Formula, Space group, Method, Result
CsLa2Te3, P-6m2, BEEF-vdW, total spin moment per formula unit 0.81 μB
AcAsS, C2/m, DFT-r2SCAN, magnetic moment 0.00 μB per formula unit
NaSn4As3, R-3m, DFT-r2SCAN, total spin moment per formula unit 0.00 μB
Li4YF7, F-43m, DFT-PBE, magnetic moment 0.00 μB/formula unit